{"compound": "LiI", "space_group": "Fm-3m", "method": "PET-MAD-S 1.6 (machine-learned potential)", "unit cell volume (8 atoms) [Å³]": 214.7}
{"compound": "TmNaS2", "space_group": "R-3m", "method": "MACE-MPA-0 (machine-learned potential)", "unit cell volume (hexagonal axes, Z = 3) [Å³]": 270.1, "volume per atom [Å³]": 22.51}
{"compound": "SbN", "space_group": "C2/m", "method": "SCAN+rVV10", "unit cell volume (8 atoms) [Å³]": 243.8, "volume per atom [Å³]": 30.48}
{"compound": "RhAg7", "space_group": "Fm-3m", "method": "DFT (r2SCAN)", "unit cell volume [Å³]": 535.9, "number of atoms in the cell": 32}
{"compound": "Ba6Mo2N6O", "space_group": "R-3", "method": "DFT (r2SCAN)", "unit cell volume (hexagonal axes) [Å³]": 1004, "number of formula units Z": 3}
{"compound": "Hf2N2S", "space_group": "P-3m1", "method": "DFT-PBEsol", "unit cell volume [Å³]": 69.52, "number of atoms in the cell": 5}
{"compound": "BaMg4GeAs2", "space_group": "P63/mmc", "method": "r2SCAN+rVV10", "unit cell volume [Å³]": 394.9, "number of formula units Z": 2}
{"compound": "marcasite-type RuSb2", "method": "DFT-PBEsol", "unit cell volume (6 atoms) [Å³]": 126.0}
{"compound": "ordered Al0.5Ga1.5NP", "space_group": "P3m1", "method": "DFT (r2SCAN)", "unit cell volume (8 atoms) [Å³]": 125.0}
{"compound": "ordered Sc0.75In0.25N", "space_group": "R-3m", "method": "DFT (r2SCAN)", "unit cell volume (hexagonal axes, 24 atoms) [Å³]": 282.7}
{"compound": "Th2LiCCl2", "space_group": "P-3m1", "method": "DFT (r2SCAN)", "unit cell volume [Å³]": 122.5, "number of atoms in the cell": 6}
{"compound": "Pt6Co7", "space_group": "R-3m", "method": "DFT (r2SCAN)", "unit cell volume (hexagonal axes) [Å³]": 509.3, "number of atoms in the cell": 39}
{"compound": "ordered W2.5Mo0.5Ni", "space_group": "P-4m2", "method": "r2SCAN+rVV10", "unit cell volume [Å³]": 115.5, "number of atoms in the cell": 8, "volume per atom [Å³]": 14.43}
{"compound": "Rb4CsF5", "space_group": "C2/m", "method": "PET-MAD-S 1.6+D3(BJ) (machine-learned potential)", "unit cell volume [Å³]": 456.0, "number of formula units Z": 2}
{"compound": "NiCo3", "space_group": "P4/mmm", "method": "DFT-PBEsol", "unit cell volume (Z = 1) [Å³]": 41.44, "volume per atom [Å³]": 10.36}
{"compound": "ZnMgO2", "space_group": "Pmmm", "method": "MACE-MPA-0 (machine-learned potential)", "unit cell volume [Å³]": 119.2, "number of formula units Z": 3}
{"compound": "ZnBa4O", "space_group": "Cmcm", "method": "DFT-PBEsol", "unit cell volume [Å³]": 999.3, "number of atoms in the cell": 24}
{"compound": "ZnIr3Sc4", "space_group": "I4/mmm", "method": "DFT (r2SCAN)", "unit cell volume (16 atoms) [Å³]": 270.9, "volume per atom [Å³]": 16.93}
{"compound": "LaGeSe3", "space_group": "P2_1/c", "method": "DFT (r2SCAN)", "unit cell volume [Å³]": 543.0, "number of atoms in the cell": 20}
{"compound": "Ti3GeO8", "space_group": "I-42m", "method": "DFT (r2SCAN)", "unit cell volume (Z = 2) [Å³]": 229.9}
{"compound": "PtB", "space_group": "I4/mmm", "method": "DFT-PBEsol", "remark": "doubtful: it relaxed to a cell whose proportions differ from the given one's by over 8%", "unit cell volume [Å³]": 108.3, "number of atoms in the cell": 8, "volume per atom [Å³]": 13.54}
{"compound": "HgCdO2", "space_group": "C2/m", "method": "r2SCAN+rVV10", "unit cell volume (8 atoms) [Å³]": 120.2, "volume per atom [Å³]": 15.03}
{"compound": "Sr6AlFeO2", "space_group": "Fm-3m", "method": "DFT-PBEsol", "unit cell volume [Å³]": 1048, "number of atoms in the cell": 40}
{"compound": "ordered RbAuSe0.5S0.5", "space_group": "Amm2", "method": "PET-OMAD-S (machine-learned potential)", "unit cell volume [Å³]": 368.0, "number of atoms in the cell": 12, "volume per atom [Å³]": 30.67}
{"compound": "ordered Ba0.5Ca0.5Mg2As2", "space_group": "Cmmm", "method": "hybrid DFT (HSE06)", "unit cell volume (20 atoms) [Å³]": 489.6}
{"compound": "Ga2NiCo", "space_group": "P4/mmm", "method": "DFT (r2SCAN)", "unit cell volume (Z = 1) [Å³]": 47.32}
{"compound": "IrOsSbTeSeS", "space_group": "Pc", "method": "DFT (r2SCAN)", "unit cell volume [Å³]": 232.4, "number of formula units Z": 2}
{"compound": "ordered In0.8Ga0.2P0.4Sb0.6", "space_group": "R3m", "method": "DFT (LDA)", "unit cell volume (hexagonal axes, 30 atoms) [Å³]": 866.4, "volume per atom [Å³]": 28.88}
{"compound": "Pd2LuSb", "space_group": "Fm-3m", "method": "PET-OMAD-S (machine-learned potential)", "unit cell volume [Å³]": 294.4, "number of formula units Z": 4}
{"compound": "AlRb3P2", "space_group": "Ibam", "method": "r2SCAN+rVV10", "unit cell volume [Å³]": 750.2, "number of formula units Z": 4}
{"compound": "Pt12MnCr3", "space_group": "P4/mmm", "method": "DFT (r2SCAN)", "unit cell volume (16 atoms) [Å³]": 237.8}
{"compound": "CsCl-type ZnAg", "method": "DFT (r2SCAN)", "unit cell volume (2 atoms) [Å³]": 31.18}